First-principles data

| crystal | space group | theory | result |
|---|---|---|---|
| orthorhombic RbGd$_2$CuS$_4$ | Cmcm | r²SCAN | unit-cell volume 766.7 Å³; number of atoms in the cell 32 |
| HfTi6Sn6 | P6/mmm | r²SCAN | volume of the unit cell 264.3 Å³; number of atoms in the cell 13 |
| tetragonal TiRh$_2$NiB | P4/mmm | MACE-MPA-0 (machine-learned potential) | unit cell volume 63.73 Å³; number of formula units Z 1; volume per atom 12.75 Å³ |
| cubic molybdenum trioxide | Pm$\bar{3}$m | RPBE | cell volume 56.51 Å³; number of atoms in the cell 4 |
| CoSi2O5 | Cccm | r2SCAN+U | cell volume V (32 atoms) 657.9 Å³ |
| orthorhombic SrScF$_5$ | Immm | r²SCAN | volume of the conventional unit cell (Z = 2) 244.3 Å³; volume per atom 17.45 Å³ |
| MgGa2O4 | Cmcm | HSE06 | unit cell volume 262.0 Å³; number of formula units Z 4 |
| cubic Ga$_8$SbP$_7$ | F$\bar{4}$3m | PET-OMAD-S+D3(BJ) (machine-learned potential) | unit cell volume 1309 Å³; number of formula units Z 4; volume per atom 20.45 Å³ |